DFT results

When Ti2VPd (space group P4/mmm) is calculated with r2SCAN meta-GGA, the distance to the convex hull is 0.0 meV per atom, the cohesive energy is 4.88 eV/atom, the density of states at the Fermi level is 0.84 per eV per atom, the unenhanced Sommerfeld coefficient γ is 7.88 mJ/(mol K²) and the mass per unit volume is 6.84 g cm⁻³.